orthorhombic LiBa2Cu3O6 in Fmmm, (001) face, top layer a half layer of Ba, then 2 O, from the bulk band edges by DFT-r2SCAN => surface ionisation energy 2.3 eV
rhombohedral Sc2Rh4ZnSn in R-3m by DFT-HSE06 => enthalpy of formation -1.1 eV atom⁻¹